Simulation summary

r²SCAN+rVV10 gives PbTm2Se4 in Pnma a m_e* along b of 1.1 m_e, an electron effective mass along [001] of 1.6 m_e and an electron m* (∥ a) of 1.8 m_e.
r²SCAN with HSE06 band edges gives F on O's site in CsCa(N3)3·H2O in P-1 a zero-phonon transition energy for hole capture by the q = 0 defect of 2.72 eV and a classical energy barrier for hole capture by multiphonon emission at charge 0 of 0.05 eV.
r²SCAN predicts that Zn8SeTe7 in Pmm2 (+3.6% shear strain between [100] and [001]) has a strong-absorption edge at α = 10 × 10⁴ cm⁻¹ of 2.811 eV, a reflectivity R(λ = 589 nm) of 26.77 %, an index of refraction at 589 nm of 3.139 and an index of refraction at 193 nm of 1.762.
r²SCAN+rVV10 with HSE06 band edges predicts that a H interstitial in AuAlTe2 in #72 (in the growth that favours it most) has an E_form (E_F at midgap) of 1.29 eV.